Calculated properties

PtIr4Sc5 in P4/mmm, no. 123 by r²SCAN => C_abs/V of a small sphere in water (400–700 nm) 24 μm²/μm³, C_abs/V of a small sphere in water (700–1350 nm) 3.6 μm²/μm³
MgGaIO6 in P-31c by r2SCAN + SOC => band gap Eg including spin-orbit coupling (r2SCAN) 3.13 eV
ZnCd2AgF8 in P-1, no. 2 by r2SCAN shifted to the HSE06 gap => photon energy hν at the 1 per micron onset of direct absorption 2.92 eV, calculated onset–gap separation (E_onset − E_gap) 0.05 eV, photon energy hν at the 10 per micron onset of direct absorption 3.11 eV, α_dir(589 nm) 0.00 per μm, ideal solar cell efficiency for a 0.5 μm thick absorber with direct absorption only 5.4 %
Mg11La in I41/amd, no. 141 by r²SCAN => La 5d partial density of states at the Fermi level per eV per La atom 1.33, La 4f partial density of states at the Fermi level per eV per La atom 0.11
Hf3GeB in Cmcm, no. 63 by r²SCAN => mean atoms-in-molecules (AIM) basin volume for Hf 15.5 Å3, mean atoms-in-molecules (AIM) basin volume for Ge 24.6 Å3, mean atoms-in-molecules (AIM) basin volume for B 16.3 Å3
CaAs3 in P-1, no. 2, p-type transport by r2SCAN + SOC (remark: The undoped crystal's own electrons and holes change the coefficient by 10 μV/K or more up to 10¹⁹ per cm³ at 300 K, up to 10²⁰ at 600 K and up to 10²⁰ at 900 K, and the second set's often at heavier doping and lower temperature too. Those values, of which some even have their sign reversed, hang on the overlap, and on giving electrons and holes the same relaxation time. r2SCAN can close a real gap) => (S²σ/τ)_max at T = 300 K 8.5 ×10¹⁰ W/(m K² s), (S²σ/τ)_max at T = 600 K 22 ×10¹⁰ W/(m K² s), (S²σ/τ)_max at T = 900 K 32 ×10¹⁰ W/(m K² s)
alpha-Zr5Si4, at 600 K by r²SCAN (remark: metallic, and in good metals electrons carry most of the heat; by r2SCAN, their part is 8.9 W/(m K) at 300 K; the lattice part leaves out scattering by electrons, so may be too high) => κph 3.7 W/m·K, phonon thermal conductivity of the isotopically pure crystal 3.7 W/m·K, κL at 100 nm grain size 2.5 W/m·K, lattice thermal diffusivity 1.7 mm²/s, CV 2.17 MJ/(m³ K), heat-capacity-weighted anharmonic phonon linewidth as a percentage of frequency 1.6
Pt2ZrCaAs2 in P63/mmc, no. 194 by r²SCAN => bulk modulus 109 GPa
Eu2CsF8 in Cmmm, no. 65 by r²SCAN => average volume per atom 16.3 A^3/atom
MnRb2Cl5Br in I4mm, no. 107 by PBEsol => wavenumber of the lowest-lying optical phonon at the Brillouin zone centre (negative if imaginary) 40.92 cm-1
ordered BaGa2.5Al1.5 in P-4m2, no. 115 by r²SCAN => C_abs/V of a small sphere in water (400–700 nm) 10 μm²/μm³, C_abs/V of a small sphere in water (700–1350 nm) 4.7 μm²/μm³
Sc3RuRh2Ga3 in P-62m by r²SCAN => shear modulus 31.8 GPa, tensile modulus 88.3 GPa, Poisson's coefficient ν 0.39, ρ_calc 7.28 g/cm³, bulk modulus −V(∂P/∂V) 121 GPa, elastic anisotropy index Aᵁ 1.5
GaCo7Zr4 in R-3m, no. 166 by r²SCAN => average volume per atom 14.3 A^3/atom
FeV3As4 in Pm, no. 6 by r²SCAN => number of 3d electrons per vanadium atom in filled states 3.9, occupied V 3d band center relative to the Fermi level -1.89 eV, number of 3d electrons per iron atom in filled states 6.7, occupied Fe 3d band center relative to the Fermi level -2.78 eV, number of 4s electrons per arsenic atom in filled states 1.6, occupied As 4s band center relative to the Fermi level -11.50 eV
Al2Zn2La in I4/mmm, no. 139 by r²SCAN => real dielectric function ε1(633 nm) 1.7, imaginary dielectric function ε2(633 nm) 24
Sn2HgZnO6 in R3, no. 146 by QSGW => calculated minimum vertical band gap 2.924 eV